First-principles data

HSE06 hybrid DFT predicts that MnCrNb<sub>2</sub> (Fm-3m) has a lowest optical phonon at the zone centre (negative if imaginary) of 239.3 cm⁻¹.
r2SCAN meta-GGA predicts that IrRh<sub>5</sub>Hf<sub>4</sub> (C2/m) (remark: metallic, and in good metals electrons carry most of the heat) has a bulk over shear modulus of 2.70, a longitudinal sound speed of 4.69 km/s, a transverse sound speed of 2.34 km/s, a mean sound speed of 2.62 km/s, a Debye temperature of 307 K and a minimum lattice thermal conductivity of 0.81 W/(m K).